Calculations on KLaS₄Si in P2₁/m with MACE-MPA-0 (machine-learned potential) yield a conventional cell volume (Z = 2) of 375.0 Å³.
With r2SCAN+D4, we obtain for BrHf₂IN₂ in P2₁/m a conventional cell volume of 240.7 Å³ and a number of atoms in the cell of 12.
With HSE, we obtain for AlBGa₂N₃P in Pm a conventional cell volume (8 atoms) of 91.28 Å³ and a volume per atom of 11.41 Å³.
Calculations on rock-salt gallium telluride with PET-OMat-S (machine-learned potential) yield a conventional cell volume (Z = 4) of 207.9 Å³.